Compound	Symmetry	measured	Theory	Result
trigonal Ni-Al compound NiAl5	#164	-	DFT-r2SCAN	C33 196.5 GPa; C44 43.35 GPa; polycrystalline Poisson's ratio ν (Hill average) 0.317; isotropic aggregate V_P 6.761 km s⁻¹; transverse acoustic velocity v_T in polycrystalline form 3.501 km s⁻¹; θ_D from elastic constants 476.7 K
orthorhombic disilicon dinitride oxide (Si2ON2)	#36	-	DFT-HSE06	C33 338 GPa; C44 143 GPa; C66 79.8 GPa
tetragonal Nb-Ru-Rh-Al compound NbRu2RhAl2	#99	-	DFT-PBEsol	C33 334.5 GPa; C44 105.3 GPa; free-carrier plasma energy averaged over all directions 4.233 eV; bare in-plane plasma frequency ω_p,ab 4.748 eV; free-carrier plasma energy in the c direction 2.943 eV; direction-averaged resistivity scaling figure of merit (ρ_0λ) 14.21 10⁻¹⁶ Ω m²
cubic sodium chlorate	-	C44 = 11.6 GPa (cubic, single crystal, 298 K)	revPBE	C33 29.9 GPa; C44 9.4 GPa; C66 9.4 GPa